DFT results

Within LDA, CsFeSb (P4/nmm) (remark: doubtful: it relaxed to a cell whose proportions differ from the given one's by over 8%) is found to have a cell volume (6 atoms) of 191.2 Å³.
Within r2SCAN, ZrTi2Si6 (C222) is found to have a cell volume (Z = 2) of 268.6 Å³.